Calculated properties

Q: What does DFT-r2SCAN give for a dilute Cu solute in tetragonal Mo3Ta2W4 (I4mm, #107)?
A: The E_sol(Cu) is 1.49 eV, the solution energy of Cu at the solubility limit is 1.49 eV, the lattice volume change per dissolved copper atom is -3.1 Å^3 and the enthalpy of solution at saturation relative to that from the pure element is 0.00 eV.